When GdFe4Al8 in I4/mmm, #139 is calculated with DFT-r2SCAN, the magnetic moment is 0.00 μB/atom.
When delafossite SmCuO2 (T = 600 K) is calculated with DFT-r2SCAN, the lattice contribution to the thermal conductivity parallel to a is 4.9 W/m·K, the κL,b is 4.9 W/m·K and the κ_lat (c axis) is 4.7 W/m·K.